tetragonal UCu₂Sn₂ [P4/nmm, No. 129]; r2SCAN; net moment: 0.00 μB per formula unit
TiO₂-II; HSE06+D3; net moment: 0.00 μB per formula unit